First-principles data

* CaFeF5 [C2/c]: r2SCAN+U+rVV10 unit cell volume (Z = 4) 401.0 Å³
* CaTcO3 [#62]: r²SCAN unit cell volume (Z = 4) 231.6 Å³
* AlCo [P-6m2]: CHGNet 0.3.0 (machine-learned potential) unit cell volume 24.74 Å³, number of formula units Z 1
* Y5Fe2Au [I4/mcm]: r²SCAN unit cell volume (Z = 4) 792.0 Å³, volume per atom 24.75 Å³
* LaZnAl [#44]: r2SCAN+D4 unit cell volume (Z = 4) 273.0 Å³
* xenon (Xe) [#69]: vdW-DF3-opt2 unit cell volume 501.5 Å³, number of atoms in the cell 8, volume per atom 62.68 Å³
* Ca2SnSiTe6 [#55]: r²SCAN unit cell volume 1402 Å³, number of formula units Z 4
* rock salt lithium fluoride: PBEsol+D3(BJ) unit cell volume 64.10 Å³, number of atoms in the cell 8
* BaSrZnAs2 [Cmc21]: PET-OMat-S (machine-learned potential) unit cell volume (Z = 4) 592.4 Å³
* PtOTe [P3m1]: LDA unit cell volume (3 atoms) 47.20 Å³, volume per atom 15.73 Å³
* SrSn4Se5 [#71]: GGA-PBEsol unit cell volume 544.0 Å³, number of formula units Z 2
* strontiofluorite (strontium fluoride): PET-OMat-S (machine-learned potential) unit cell volume (Z = 4) 201.8 Å³
* SnPtS2Se2 [P3m1]: PBE+D3(BJ) unit cell volume 128.1 Å³, number of atoms in the cell 6, volume per atom 21.35 Å³
* Cs2MgMnAg2S4 [#21]: r²SCAN unit cell volume 544.8 Å³, number of atoms in the cell 20, volume per atom 27.24 Å³
* Co6SiGe [Fm-3m]: PET-OMat-S (machine-learned potential) unit cell volume 351.4 Å³, number of atoms in the cell 32
* NaYCr2N4 [#82]: r2SCAN+rVV10 unit cell volume 200.8 Å³, number of formula units Z 2, volume per atom 12.55 Å³